Computed values

compound & space group & case & method & remark & result \\
\hline
cesium rubidium rhodium oxide Cs2RbRhO6 & Fm-3m & ε_biax = -1% in the (001) plane & DFT (PBEsol) & - & energy relative to the unstrained cell 1.212 meV/atom; mean in-plane stress, positive in tension -1.038 GPa \\
magnesium zinc tin arsenide MgZnSn2As4 & I-4 & ε_biax = -1% in the (100) plane & PET-OMat-S (machine-learned potential) & - & energy relative to the unstrained cell 1.089 meV/atom; mean in-plane stress, positive in tension -0.659 GPa \\
HfOSe & P4/nmm & -2.25% biaxial strain in the (110) plane & MACE-MPA-0 (machine-learned potential) & - & energy relative to the unstrained cell 16.66 meV/atom; mean in-plane stress, positive in tension -8.501 GPa \\
zirconium triselenide (ZrSe3) & P21/m & under uniaxial strain of +2% in the [010] direction, other dimensions fixed & r2SCAN+D3(BJ) & - & energy relative to the unstrained cell 3.824 meV/atom; uniaxial stress, positive in tension 2.505 GPa \\
Fe-Co-Pt-Ni compound Fe8Co3Pt2Ni3 & Amm2 & ε_biax = +1.6% in the (100) plane & PET-OMat-S (machine-learned potential) & - & energy relative to the unstrained cell 5.646 meV/atom; mean in-plane stress, positive in tension 4.628 GPa \\
C6H8N2O2 & P21/c & ε_biax = -1.2% in the (001) plane & rVV10 & - & energy relative to the unstrained cell 0.235 meV/atom; mean in-plane stress, positive in tension -0.389 GPa \\
calcium lead hafnium oxide CaPbHf2O6 & Imm2 & ε_biax = +1% in the (100) plane & r2SCAN meta-GGA & - & energy relative to the unstrained cell 2.793 meV/atom; mean in-plane stress, positive in tension 3.288 GPa \\
Co-Pd-Fe compound Co2PdFe4 & I4mm & ε_biax = +0.8% in the (110) plane & MACE-MPA-0 (machine-learned potential) & - & energy relative to the unstrained cell 1.638 meV/atom; mean in-plane stress, positive in tension 2.611 GPa \\
La2SnBr2 & R-3m & -1% biaxial strain in the (0001) plane & rVV10 & - & energy relative to the unstrained cell 1.351 meV/atom; mean in-plane stress, positive in tension -0.604 GPa \\
magnesium cadmium tin oxide MgCdSn4O6 & Pm & +2% biaxial strain in (001), no Poisson relaxation & MACE-MPA-0+D3(BJ) (machine-learned potential) & - & energy relative to the unstrained cell 3.789 meV/atom; mean in-plane stress, positive in tension 1.659 GPa \\
silver zinc gallium selenide AgZnGaSe3 & Cm & +1% [010] uniaxial strain & DFT (PBEsol) & - & energy relative to the unstrained cell 0.423 meV/atom; uniaxial stress, positive in tension 0.571 GPa; density of states within about 0.2 eV of the Fermi level 0.036 states/eV per atom \\
nickel digermanide (NiGe2) & Cmce & ε_biax = -1% in the (010) plane & DFT (PBEsol) & doubtful & energy relative to the unstrained cell 2.318 meV/atom \\
hafnium aluminum gallium nitride Hf6AlGaN2 & Amm2 & +1.6% [001] uniaxial strain & PET-OMat-S (machine-learned potential) & - & energy relative to the unstrained cell 2.029 meV/atom; uniaxial stress, positive in tension 2.319 GPa \\
Sn2Ge2Si3 & R3m & -1.6% biaxial strain in the (0001) plane & DFT (PBEsol) & - & energy relative to the unstrained cell 6.305 meV/atom; mean in-plane stress, positive in tension -2.540 GPa \\
Ta7V & Pmmm & +1.6% biaxial strain in the (100) plane & PET-OMat-S (machine-learned potential) & - & energy relative to the unstrained cell 4.685 meV/atom; mean in-plane stress, positive in tension 2.545 GPa \\
V2GaS4 & I41/amd & +2% uniaxial strain along [110] & PET-OMat-S (machine-learned potential) & - & energy relative to the unstrained cell 2.028 meV/atom; uniaxial stress, positive in tension 1.796 GPa \\
MgZn3Te4 & P-43m & -3% biaxial strain in the (110) plane & DFT (PBEsol) & - & energy relative to the unstrained cell 13.36 meV/atom; mean in-plane stress, positive in tension -2.428 GPa \\
CaZrGeO5 & C2/c & +1.6% biaxial strain in (001), no Poisson relaxation & rigid-ion Morse (force field) & - & energy relative to the unstrained cell 6.231 meV/atom; mean in-plane stress, positive in tension 4.379 GPa \\
rubidium thallium iodide Rb2TlI3 & Immm & ε_biax = +0.75% in the (001) plane & DFT-LDA & - & energy relative to the unstrained cell 0.419 meV/atom; mean in-plane stress, positive in tension 0.202 GPa \\
yttrium oxyselenide (Y2O2Se) & P-3m1 & ε_biax = +1.2% in the (0001) plane & DFT (PBEsol) & - & energy relative to the unstrained cell 3.212 meV/atom; mean in-plane stress, positive in tension 2.604 GPa \\
Al3BP3As & Pmm2 & ε_biax = +1% in the (001) plane & DFT (PBEsol) & - & energy relative to the unstrained cell 1.666 meV/atom; mean in-plane stress, positive in tension 1.450 GPa \\
scandium indium zinc selenide ScInZnSe3 & Cmcm & ε_biax = +2% in the (010) plane & OFR2 & - & energy relative to the unstrained cell 5.081 meV/atom; mean in-plane stress, positive in tension 1.659 GPa \\
Zr2P2O & C2/m & -3% biaxial strain in the (100) plane, other dimensions held & PET-MAD-S 1.6 (machine-learned potential) & - & energy relative to the unstrained cell 27.83 meV/atom; mean in-plane stress, positive in tension -8.276 GPa \\
scandium indium aluminum nitride Sc2InAlN4 & Pm & +1% [010] uniaxial strain & r2SCAN meta-GGA & - & energy relative to the unstrained cell 0.653 meV/atom; uniaxial stress, positive in tension 1.517 GPa \\
In2SbGaAlAs5 & Cm & +3% [001] uniaxial strain & BEEF-vdW & - & energy relative to the unstrained cell 3.743 meV/atom; uniaxial stress, positive in tension 1.472 GPa \\
MgGeP2O8 & C2/m & under uniaxial strain of +2% in the [001] direction, other dimensions fixed & DFT (PBEsol) & - & energy relative to the unstrained cell 1.547 meV/atom; uniaxial stress, positive in tension 2.294 GPa \\
D022 VPt3 & I4/mmm & -0.75% uniaxial strain along [110] & MEAM (force field) & - & energy relative to the unstrained cell 0.712 meV/atom; uniaxial stress, positive in tension -2.037 GPa \\
magnesium silver gallium selenide Mg2AgGaSe4 & I-42m & shear strain of +1.12% between the [100] and [001] directions & DFT-LDA & - & energy relative to the unstrained cell 0.374 meV/atom; shear stress 0.244 GPa \\
CsLiGeF6 & P312 & ε_biax = +1.5% in the (0001) plane & SevenNet-l3i5 (machine-learned potential) & - & energy relative to the unstrained cell 1.243 meV/atom; mean in-plane stress, positive in tension 0.737 GPa \\
barium lutetium tungsten oxide Ba2LuWO6 & P4/mmm & +1% [100] uniaxial strain & MACE-MPA-0 (machine-learned potential) & - & energy relative to the unstrained cell 0.896 meV/atom; uniaxial stress, positive in tension 1.861 GPa \\
rhombohedral aluminum carbide & R-3m & +2.4% [11-20] uniaxial strain & DFT (PBEsol) & - & energy relative to the unstrained cell 5.488 meV/atom; uniaxial stress, positive in tension 6.318 GPa \\
ZnMoO4 & P2/c & -4.5% biaxial strain in the (100) plane & DFT (PBEsol) & - & energy relative to the unstrained cell 33.65 meV/atom; mean in-plane stress, positive in tension -11.38 GPa \\